Computed values

[r²SCAN+rVV10] C6H8N6O4 (space group P-1): unit-cell volume = 422.9 Å³, number of formula units Z = 2, volume per atom = 8.810 Å³